Simulation summary

[DFT (r2SCAN)] BaIrO3 (space group P63/mmc) (remark: elastically unstable): C11 = 126 GPa, C12 = 81.4 GPa, C13 = 44.1 GPa, C33 = 281 GPa, C44 = -7.4 GPa
[r2SCAN+rVV10] monoclinic Yb2DyPrS6 (space group P21/m, #11): sizes of spin moments without the 4f moments of Pr and Dy (with spin-orbit coupling, Yb) = 0.63 μB
[DFT (r2SCAN)] orthorhombic WUC2 (space group Pnma, #62), Re_W, with 25% rhenium: lattice parameter a = 5.621 Å, unit-cell parameter b = 3.200 Å, length of lattice vector c = 11.03 Å, mean distance between the dopant and its 5 nearest neighbours = 2.147 Å, volume change per atom = -0.758 %
[r2SCAN with HSE06 band edges] SnTaO3 (space group C2), Sn vacancy, site 2a at 0 0.33 0 (remark: further charges may be stable; From another starting structure this defect rearranged the whole cell, so a lower form exists, its energies are upper limits, and its levels may be wrong): (2+/+) level relative to the valence band maximum = 0.06 eV, (2+/+) level's depth below the conduction band minimum = 0.00 eV, (+/0) level relative to the valence band maximum = 0.06 eV, donor ionization energy (+/0) = 0.00 eV
[hybrid DFT (HSE06)] tetragonal Ga2Cr5Ti (space group P-4m2, #115): calculated band-gap energy = 0.00 eV
[DFT (r2SCAN)] trigonal AlCo2Ge2 (space group P-3m1, #164): shear modulus G = 74.4 GPa, modulus of elasticity = 192 GPa, lateral contraction ratio ν = 0.29, calculated density = 7.28 g/cm³, K = 148 GPa, universal anisotropy index A^U = 0.40
[r2SCAN+rVV10 with HSE06 band edges] orthorhombic Au2Se3O10 (space group Cmc21, #36), Sr_Au, in equilibrium with the competing phases the host would decompose into (remark: further charges may be stable): energy of defect formation with the Fermi level at the gap centre = 2.95 eV
[DFT (r2SCAN)] Rh2GaAl (space group Pmma): electric field gradient Vzz at Ga = -0.71 ×10²¹ V/m², quadrupole asymmetry parameter for gallium = 0.15, abs(CQ) for Ga = 2.95 MHz, highest Ga NQR frequency = 1.48 MHz, electric field gradient Vzz at Al = 0.16 ×10²¹ V/m², quadrupole asymmetry parameter for aluminum = 0.86
[DFT (r2SCAN)] Ni0.5Fe0.5Al (space group Pm-3m, #221), configurationally random alloy: heat of mixing = 1.9 meV per atom, alloy interaction parameter = 0.015 eV per shared site, calculated density = 5.82 g/cm³, (V − V_Vegard)/V_Vegard = -1.3 %
[B3LYP+SOC] rhombohedral RhLuF6 (space group R-3, #148): calculated minimum vertical band gap = 4.502 eV
[r2SCAN+rVV10] amorphous Si0.77B0.23OxNy (N/(N+O) = 0.23) (remark: a learned potential made the glass): high-frequency relative permittivity (ε∞) = 2.48, static dielectric constant = 4.51
[DFT (r2SCAN)] monoclinic ThLiNaS3 (space group P21/m, #11): cell volume per atom = 23.1 Å³ per atom